DFT-r2SCAN predicts that Sr2GdOsO6 (C2/m) has a weight fraction released as O2 in the first step of 6.5 %.
DFT-r2SCAN gives SrCrO4 (I41/a) a weight fraction released as O2 in the first step of 6.5 %.